Calculated properties

Crystal, Case, Method, Remark, Eb for B_Si (q = -1) + Ga_Si (q = -1) -> (B_Si-Ga_Si) (q = -2) (positive if bound) [eV]
zinc-blende Si0.5Ge0.5, "Ga_Si–B_Si, ordered alloy phase", r2SCAN meta-GGA, B_Si–Ga_Si(-2) can rearrange into a lower defect; B_Si(-1) can rearrange into a lower defect, -0.27